Calculated properties

Compound & Symmetry & Theory & Field gradient Vzz (Mo) [×10²¹ V/m²] & Field gradient's asymmetry (Mo) & Quadrupole coupling size (Mo) [MHz] & Highest NQR line (Mo) [MHz] & Field gradient Vzz (Ru) [×10²¹ V/m²] & Field gradient's asymmetry (Ru) \\
\hline
MoNi4Ru & Cmcm & DFT (r2SCAN) & 0.66 & 0.48 & 0.352 & 0.101 & 2.21 & 0.54 \\